{"compound": "orthorhombic Nb2VAu2", "space_group": "Fmmm, No. 69", "method": "PET-OMAD-S (machine-learned potential)", "unit cell volume (20 atoms) [Å³]": 327.6}
{"compound": "tetragonal CsAuO", "space_group": "I4/mmm, No. 139", "method": "PBE+D3(BJ)", "unit cell volume [Å³]": 643.0, "number of atoms in the cell": 24, "volume per atom [Å³]": 26.79}
{"compound": "triclinic LiFeMo2O8", "space_group": "P-1, No. 2", "method": "r2SCAN+U", "unit cell volume [Å³]": 320.2, "number of atoms in the cell": 24, "volume per atom [Å³]": 13.34}
{"compound": "triclinic AgAu2BiO", "space_group": "P1, No. 1", "method": "r2SCAN+rVV10", "unit cell volume [Å³]": 1526, "number of formula units Z": 16}